Simulation summary

When tetragonal YMn₈Al₄ (I4̄m2, no. 119) is calculated with r²SCAN, the unit-cell volume is 411.3 Å³ and the number of atoms in the cell is 26.

When tetragonal Mg₂AgAlS₄ (I4̄, no. 82) is calculated with SOGGA11, the unit-cell volume (Z = 2) is 361.4 Å³.

We ran MACE-MPA-0+D3(BJ) (machine-learned potential) on anatase hafnium oxide (I4₁/amd, no. 141) and found that its unit-cell volume (Z = 4) is 168.6 Å³.

We ran MACE-MPA-0 (machine-learned potential) on orthorhombic ZrTaWMoAl₁₂ (Pmm2, no. 25) and found that its unit-cell volume is 245.8 Å³ and its number of formula units Z is 1.

When trigonal Ba₃HfSn₂O₉ (P3̄m1, no. 164) is calculated with PBEsol, the unit-cell volume is 212.2 Å³ and the number of formula units Z is 1.

We ran r²SCAN on monoclinic Co₃Ni₅ (P2/m, no. 10) and found that its unit-cell volume (Z = 1) is 84.72 Å³.

When orthorhombic RbEuCl₃ (Pnma, no. 62) is calculated with r²SCAN+rVV10, the unit-cell volume is 641.2 Å³, the number of formula units Z is 4 and the volume per atom is 32.06 Å³.

We ran PBEsol on monoclinic HfSnGeSiO₈ (C2, no. 5) and found that its unit-cell volume is 910.8 Å³ and its number of atoms in the cell is 48.

We ran PET-OMat-S (machine-learned potential) on epsilon-FeSi (P213) and found that its unit-cell volume (Z = 4) is 87.90 Å³.

We ran PET-OMAD-S (machine-learned potential) on ScHfAg (Pnma) and found that its unit-cell volume (Z = 4) is 242.1 Å³ and its volume per atom is 20.18 Å³.

When CuSeO4 (Cmcm) is calculated with PBEsol, the unit-cell volume is 286.1 Å³ and the number of formula units Z is 4.

We ran PET-OMat-S (machine-learned potential) on orthorhombic Hf₃Ti₂N₅ (Immm, no. 71) and found that its unit-cell volume (20 atoms) is 218.6 Å³.